First-principles data

Crystal  Symmetry  Functional  Figure of merit zT at 600 K and optimal electron doping, with κ_l scaled from its 300 K value
In2Te2Se  #9  derived from AMSET without the carriers' screening of phonons (r2SCAN's bands fitted to HSE06's, with spin-orbit coupling), and from the phonons' Boltzmann equation (r2SCAN+rVV10)  0.259